Computed values

rhombohedral Zr3TiN4 (R-3m, #166)
functional: PBEsol with the coupling to phonons
Sommerfeld coefficient γ: 11.03 mJ/(mol K²)

orthorhombic Th3Hg2C (Pmmn, #59)
functional: PBEsol with the coupling to phonons
Sommerfeld coefficient γ: 12.21 mJ/(mol K²)